Calculated properties

## BaCaGeBi in Pmmm
r2SCAN results
conventional cell volume (Z = 1): 126.8 Å³